Simulation summary

formula, space group, functional, reflectance (450 nm) [%], reflectance (550 nm) [%], reflectance (633 nm) [%], reflectance (650 nm) [%]
monoclinic Ca3Zn7Ga4, C2/m, DFT (r2SCAN), 59, 65, 67, 67
rhombohedral Ti8C3O3N, R-3m, DFT (r2SCAN), 46, 56, 58, 59
La6P2TeS3, C2/m, r2SCAN+rVV10, 24, 16, 7, 7
trigonal La2NF2, P-3m1, r2SCAN+rVV10, 14, 8, 17, 22
Hf3CuBi, C2/m, DFT (r2SCAN), 47, 49, 53, 53
SrNiCu, P-6m2, DFT (r2SCAN), 53, 49, 48, 49
tetragonal La3PdZn2, P4/mmm, DFT (r2SCAN), 56, 56, 57, 58
orthorhombic SrPt5Si3, Cmcm, DFT (r2SCAN), 46, 49, 52, 52
tetragonal VMo7, P4/mmm, DFT (r2SCAN), 58, 58, 61, 61
tetragonal Ca2Ir3ZnGe4, P-4m2, DFT (r2SCAN), 45, 49, 68, 70
orthorhombic Sc11Ir4Al9, Cmmm, DFT (r2SCAN), 51, 51, 54, 55
orthorhombic Sr2MgPd2Zn, Ibam, DFT (r2SCAN), 47, 63, 69, 71
orthorhombic La2PtAu, Amm2, DFT (r2SCAN), 38, 42, 54, 55
AmOI, P4/nmm, r2SCAN+rVV10, 17, 15, 15, 15
tetragonal SrMgAu2Sn, I-4m2, DFT (r2SCAN), 51, 63, 62, 62
La6PtSe5, C2/m, r2SCAN+rVV10, 21, 14, 34, 39
orthorhombic CaNi6Ga6, Immm, DFT (r2SCAN), 46, 55, 65, 66
tetragonal Nb6RhZn, I4/mmm, DFT (r2SCAN), 60, 61, 63, 64
rhombohedral Ti2V3Co, R-3m, DFT (r2SCAN), 55, 61, 65, 66
tetragonal LaZrRh, P4/nmm, DFT (r2SCAN), 51, 47, 50, 51
tetragonal Sr2MgCu3Sn4, P-4m2, DFT (r2SCAN), 43, 36, 46, 49
ScPtBi, F-43m, DFT (r2SCAN), 52, 49, 49, 49
hexagonal ZrNiIn, P-62m, DFT (r2SCAN), 54, 57, 58, 58
monoclinic Th6AsP2S3, C2/m, DFT (r2SCAN), 14, 47, 65, 66